{"formula": "Ba2Zn2Sb2O", "sg": "P63/mmc, No. 194", "xc": "r2SCAN+rVV10", "calculated min. direct gap (incl. SOC) [eV]": 0.83}
{"formula": "RbLiWO4", "sg": "Cc, No. 9", "xc": "DFT-r2SCAN", "calculated min. direct gap (incl. SOC) [eV]": 5.51}
{"formula": "Cs2Cd2SnTe4", "sg": "C2/m, No. 12", "xc": "r2SCAN+rVV10", "calculated min. direct gap (incl. SOC) [eV]": 1.42}
{"formula": "KLiSb2Se4", "sg": "Cmcm, No. 63", "xc": "r2SCAN+rVV10", "calculated min. direct gap (incl. SOC) [eV]": 0.16}
{"formula": "Mg3In2I8", "sg": "C2/m", "xc": "r2SCAN+rVV10", "calculated min. direct gap (incl. SOC) [eV]": 2.31}
{"formula": "Li3BaSr2BiSb2", "sg": "Amm2, No. 38", "xc": "r2SCAN+rVV10", "calculated min. direct gap (incl. SOC) [eV]": 0.87}